Computed values

According to SevenNet-0 (machine-learned potential), Cu9 Ni1 Pt2 in #123 has an elastic constant C44 of 66.40 GPa.
According to DFT (PBE), Ba2RuNbO6 in P4/mmm has a net magnetic moment of 0.13 μB per atom.